Calculated properties

We ran DFT (r2SCAN) on Ta<sub>3</sub>W<sub>2</sub>Ru in #123 and found that its cell volume V is 98.77 Å³ and its number of formula units Z is 1.
We ran hybrid DFT (HSE06) on KPrO<sub>2</sub> in #166 and found that its cell volume V (hexagonal axes) is 218.2 Å³ and its number of atoms in the cell is 12.
We ran PET-OMat-S (machine-learned potential) on RuCu<sub>2</sub> in #139 and found that its cell volume V is 75.78 Å³, its number of atoms in the cell is 6 and its volume per atom is 12.63 Å³.
When TiMoSb in #107 is calculated with hybrid DFT (HSE06), the cell volume V (6 atoms) is 102.6 Å³.
When Ba<sub>3</sub>V<sub>4</sub>O<sub>13</sub> in #15 is calculated with DFT (PBEsol), the cell volume V is 1328 Å³ and the number of atoms in the cell is 80.
We ran PBE+D3(BJ) on MoSSe in #156 and found that its cell volume V (12 atoms) is 221.4 Å³.
When YNi2Si2 in I4/mmm is calculated with DFT (r2SCAN), the cell volume V (Z = 2) is 147.9 Å³.
When CSi<sub>7</sub> in #115 is calculated with GFN1-xTB (tight binding), the cell volume V (Z = 1) is 150.6 Å³.